Simulation summary

Q: What does PET-OMat-S (machine-learned potential) give for GeHg<sub>2</sub>O<sub>4</sub> (Fddd, No. 70)?
A: The lattice thermal conductivity at 300 K, averaged over x, y and z is 1.927 W/m-K and the orientation-averaged phonon thermal conductivity at 300 K for isotopically pure material is 1.935 W/m-K.

Q: What does PET-OMat-S (machine-learned potential) give for sodium tantalate (R3c, No. 161)?
A: The lattice thermal conductivity at 300 K, averaged over x, y and z is 3.453 W/m-K, the κ<sub>ph</sub>(300 K) perpendicular to the c axis is 3.259 W/m-K, the c-axis lattice thermal conductivity at 300 K is 3.840 W/m-K and the orientation-averaged phonon thermal conductivity at 300 K for isotopically pure material is 3.455 W/m-K.

Task: estimate the DFT-PBEsol result for Ag<sub>2</sub>MgPbS<sub>4</sub> (P-42m, No. 111) (remark: doubtful).
Answer: lattice thermal conductivity at 300 K, averaged over x, y and z 1.380 W/m-K, c-axis lattice thermal conductivity at 300 K 1.300 W/m-K and orientation-averaged phonon thermal conductivity at 300 K for isotopically pure material 1.384 W/m-K

Q: What does DFT-PBEsol give for β-cristobalite silica (I-42d, No. 122) (-2% uniaxial strain along [110]) (remark: doubtful: two programs disagree under PBEsol)?
A: The lattice thermal conductivity at 300 K, averaged over x, y and z is 10.63 W/m-K, the c-axis lattice thermal conductivity at 300 K is 10.14 W/m-K and the orientation-averaged phonon thermal conductivity at 300 K for isotopically pure material is 10.64 W/m-K.
In the lab, unstrained SiO2 (amorphous, fused silica) shows a thermal conductivity of 1.4 W/(m K) (bulk). In the lab, unstrained SiO2 (α-quartz, P3121) shows a thermal conductivity of 10.4 W/(m K) (single crystal, along c, 300 K).

Q: What does DFT (r2SCAN) give for ordered Mg<sub>0.5</sub>Zn<sub>0.5</sub>Se (P-4m2, No. 115) (4 + 4 superlattice)?
A: The lattice thermal conductivity at 300 K, averaged over x, y and z is 11.95 W/m-K, the κ<sub>ph</sub>(300 K) perpendicular to the c axis is 13.21 W/m-K, the c-axis lattice thermal conductivity at 300 K is 9.423 W/m-K and the orientation-averaged phonon thermal conductivity at 300 K for isotopically pure material is 12.68 W/m-K.